compound & space group & functional & result \\
\hline
hexagonal In₆Nb₃Si & P-6m2 & DFT-r2SCAN & volume of the conventional unit cell (Z = 1) 209.0 Å³ \\
tetragonal Nb₄SeS & P4mm & r2SCAN+rVV10 & volume of the conventional unit cell 108.2 Å³; number of atoms in the cell 6 \\
orthorhombic Al₂NaF₇ & Imma & DFT-r2SCAN & volume of the conventional unit cell (Z = 4) 480.4 Å³ \\
tetragonal NbTe₄ & P4/mcc & PET-OMat-S (machine-learned potential) & volume of the conventional unit cell (10 atoms) 299.6 Å³; volume per atom 29.96 Å³ \\
TlLuMg3S5 & Pmm2 & r2SCAN+rVV10 & volume of the conventional unit cell (20 atoms) 406.2 Å³; volume per atom 20.31 Å³ \\
triclinic Mn₅Ni₂O₁₂ & P-1 & DFT-PBE & volume of the conventional unit cell (Z = 1) 191.7 Å³ \\
hexagonal BiPb₂ & P6/mmm & DFT-PBEsol & volume of the conventional unit cell (Z = 1) 92.36 Å³; volume per atom 30.79 Å³ \\
monoclinic Ca₂Na₃TeO₆ & C2/m & DFT-r2SCAN & volume of the conventional unit cell (24 atoms) 318.7 Å³ \\
tetragonal AlAs & I-4m2 & PET-OMat-S (machine-learned potential) & volume of the conventional unit cell 94.21 Å³; number of formula units Z 2; volume per atom 23.55 Å³ \\
monoclinic Y₂TeSe₂ & C2/m & mBEEF & volume of the conventional unit cell (Z = 4) 634.4 Å³ \\
WCo3 & Pm-3n & DFT-r2SCAN & volume of the conventional unit cell 94.76 Å³; number of formula units Z 2; volume per atom 11.85 Å³ \\
CsCl-type RhFe & - & DFT-PBE & volume of the conventional unit cell 27.44 Å³; number of formula units Z 1; volume per atom 13.72 Å³ \\
famatinite-type Ga₃InP₄ & - & DFT-r2SCAN & volume of the conventional unit cell (16 atoms) 344.2 Å³ \\
tetragonal SnCuCaS₂ & P4/nmm & DFT-r2SCAN & volume of the conventional unit cell 213.8 Å³; number of atoms in the cell 10; volume per atom 21.38 Å³ \\
tetragonal InSc₂Al & P4/mmm & PET-OMat-S (machine-learned potential) & volume of the conventional unit cell 84.27 Å³; number of atoms in the cell 4 \\
Sn3Sb4 & P63/m & MACE-MPA-0 (machine-learned potential) & volume of the conventional unit cell (14 atoms) 410.2 Å³ \\
monoclinic Pb₂CuP₂O₈ & C2/m & r2SCAN+U & volume of the conventional unit cell (26 atoms) 383.0 Å³ \\
bcc Mo & - & EAM (force field) & volume of the conventional unit cell (2 atoms) 31.26 Å³ \\
monoclinic Al₃Cu & C2/m & DFT-PBEsol & volume of the conventional unit cell 117.9 Å³; number of atoms in the cell 8 \\
tetragonal Si₃Ge & P-4m2 & DFT-r2SCAN & volume of the conventional unit cell 82.75 Å³; number of formula units Z 1; volume per atom 20.69 Å³ \\
monoclinic GaAlIn₂S₂Te₂ & C2 & PET-OMAD-S (machine-learned potential) & volume of the conventional unit cell 425.9 Å³; number of formula units Z 2 \\
orthorhombic AgScSrSe₃ & Cmcm & DFT-r2SCAN & volume of the conventional unit cell 579.4 Å³; number of formula units Z 4 \\
trigonal HfSSe & P-3m1 & rev-vdW-DF2 & volume of the conventional unit cell 140.2 Å³; number of formula units Z 2 \\
tetragonal ZnHg₃Se₄ & I-42m & DFT-HSE06 & volume of the conventional unit cell (16 atoms) 443.8 Å³ \\
trigonal Mo₆V₂Ti & P-31m & revTPSS & volume of the conventional unit cell 134.0 Å³; number of atoms in the cell 9 \\
tetragonal TiMgO₃ & P4mm & DFT-PBE & volume of the conventional unit cell (5 atoms) 64.70 Å³ \\
monoclinic MgLi₄Ge₂S₇ & Cc & DFT-r2SCAN & volume of the conventional unit cell (56 atoms) 1154 Å³; volume per atom 20.60 Å³ \\
SnB2O3F2 & P31m & rev-vdW-DF2 & volume of the conventional unit cell 84.16 Å³; number of formula units Z 1 \\
tetragonal CuAgNb₂ & P4mm & PET-MAD-S 1.6 (machine-learned potential) & volume of the conventional unit cell 65.97 Å³; number of formula units Z 1; volume per atom 16.49 Å³ \\
cubic InK₂IO₆ & Fm-3m & DFT-PBE & volume of the conventional unit cell 550.0 Å³; number of formula units Z 4 \\
monoclinic GaZn₄Au₂ & C2/m & DFT-r2SCAN & volume of the conventional unit cell 230.9 Å³; number of formula units Z 2 \\
orthorhombic ZnCd₂Mg₂Se₅ & Imm2 & DFT-r2SCAN & volume of the conventional unit cell 530.0 Å³; number of atoms in the cell 20 \\